DFT results

When GdNaO2 (R-3m, rhombohedral) is calculated with GGA-PBEsol, the largest local magnetic moment (spin contribution) is 6.770 μB.
We ran HISS on OsPbF6 (R-3, rhombohedral) and found that its largest local magnetic moment (spin contribution) is 1.271 μB.
When In2Mn3Si (Cmmm, orthorhombic) is calculated with r2SCAN+rVV10 (remark: doubtful: the cells may differ in a second way, such as a distortion that only some of them made, so their differences needn't come from the stated change), the largest local magnetic moment (spin contribution) is 3.234 μB.
When a neutral vacancy on the F sublattice (V_F) in BiHgCsF6 (P312, trigonal) (27-atom cell) is calculated with LDA (remark: doubtful: differences from other cells or methods may come from unequal k-meshes, smearings or other settings), the largest local magnetic moment (spin contribution) is 0.534 μB.